a-Zr₂₁.₇Hf₁₁.₇O₆₆.₇ was studied in r2SCAN+rVV10 (remark: a learned potential made the glass), where its density (d) equals 6.902 g cm⁻³, its Young's modulus E equals 139.777 GPa, its ⟨CN_cation⟩ equals 6.512, its average bond length equals 2.121 Å and its E_form equals -3.680 eV per atom.
Within r2SCAN+rVV10, the (211) surface of Cu(NH3)Cl (I213) is found to have a surface energy of 0.23 J m⁻².
Within DFT (r2SCAN), Pd4GeSi3 (Pm) is found to have a reflectivity for light of wavelength 450 nm of 53 %, a reflectivity for light of wavelength 550 nm of 50 %, a reflectivity for light of wavelength 633 nm of 49 % and a reflectivity for light of wavelength 650 nm of 49 %.
Cs2NaInF6 (Fm-3m) (at 300 K) was studied in DFT (r2SCAN), where its median phonon mean free path for heat conduction equals 17 nm, its median speed of heat-carrying phonons equals 2.0 km/s and its median relaxation time τ of the heat carriers equals 7.1 ps.
Within r2SCAN+U+rVV10, LiMn5I12 (C2/m) is found to have a magnetization of 0.46 T and a spin polarization P at the Fermi energy of 100 %.
KO₃Br (#11) was studied in rev-vdW-DF2, where its calculated E_g equals 4.24 eV.
Within DFT (r2SCAN), ZrWMo (#74) is found to have an average interband ε₂ between 800 and 2500 nm of 33.
Within SG4, a (100) slab of Rb₂AgBiCl₆ (#87) (3.7 Å thick) is found to have a conduction band minimum below the vacuum level of 5.04 eV.
Within DFT (r2SCAN), Sc₂HfAl₃ (#74) is found to have a magnetic ordering temperature in the mean-field approximation of 127 K and a Curie–Weiss θ of 127 K.
AlCrW2O8 (P2/c) was studied in hybrid DFT (HSE06), where its calculated E_g equals 1.40 eV.
NiAs-type AlP was studied in DFT (LDA), where its bulk modulus K equals 113 GPa. Measurements on AlP (F-43m) find a bulk modulus of 95 GPa.
MgHgO₂ (#15) was studied in DFT (r2SCAN), where its first-neighbor distance r(Hg–O) equals 2.01 Å and its first-neighbor distance r(Mg–O) equals 2.09 Å.
CdAu₂F₁₂ (#15) was studied in DFT (r2SCAN), where its splitting of the top two valence bands equals 0.00 eV.
Within DFT (PBEsol), MgV₃Fe₈ (#160) (with the lattice vectors of MgTa₃Fe₈) (remark: doubtful) is found to have a magnetic moment of 0.77 Bohr magnetons per atom.
Within DFT (r2SCAN), NaLiMgF₄ (#74) is found to have a m_e* of 0.64 m₀.
Fe2SeS2 (Cc) was studied in r2SCAN+rVV10, where its maximum magnetic moment on an individual atom equals 3.37 μB, its magnetization equals 0.00 T and its ferromagnetic stabilization energy relative to the lowest competing magnetic order equals -500 meV per magnetic atom.
A vacancy of Si next to interstitial H in Si2N2O (Cmc21) was studied in hybrid DFT (HSE06) (remark: the host may rearrange around v_Si–H_i(0); the host may rearrange around v_Si–H_i(-1); v_Si–H_i(0) may not be converged), where its metastable trap level E_t − E_v (-1/0) equals 1.99 eV and its metastable trap depth E_c − E_t (-1/0) equals 4.62 eV.
K3Bi3SnS8 (R-3m) was studied in hybrid DFT (HSE06), where its calculated direct gap E_g^dir equals 2.54 eV, its bandgap calculated with spin–orbit coupling (SOC) equals 1.73 eV and its calculated E_g^dir (with SOC) equals 2.27 eV.
Within DFT (PBEsol), La₄Pd₄CuAg (#47) (1/1 SL) is found to have a ΔE_f of -0.58 eV per atom.
Within HSE06 with spin–orbit coupling, conduction electrons in HgZnTe₂ (#115) is found to have a Seebeck coefficient S at T = 900 K and doping concentration 1e+18 cm⁻³ of -298 μV/K and a Seebeck coefficient S at T = 900 K and doping concentration 1e+19 cm⁻³ of -140 μV/K.
Within r2SCAN+rVV10, AgCSO₃F₃ (#148) is found to have a mean onsite force constant of the silver atoms of 57 N/m, a mean onsite force constant of the carbon atoms of 762 N/m, a mean onsite force constant of the sulfur atoms of 1179 N/m, a mean onsite force constant of the oxygen atoms of 357 N/m and a mean onsite force constant of the fluorine atoms of 281 N/m.
Within DFT (r2SCAN), RhGe13Si17P (P1) is found to have a density of states at the Fermi energy of 0.023 per eV per atom.
PdGeS₃ (#12) (absolute temperature 600 K) was studied in r2SCAN+rVV10, where its cubic-to-harmonic force ratio in percent at classical thermal displacements equals 23, its percentage contribution of four-phonon processes to the scattering of heat-carrying phonons equals 21 and its percentage contribution of tunneling to thermal conductivity equals 2.
Within r2SCAN+rVV10 with HSE06 band edges, R-3c Al2O3(0001) on R-3m RbHoS2(0001) (remark: 4f levels left out) is found to have a valence band offset of Al₂O₃ with respect to RbHoS₂ of -2.63 eV and a conduction band offset of Al₂O₃ with respect to RbHoS₂ of 2.41 eV.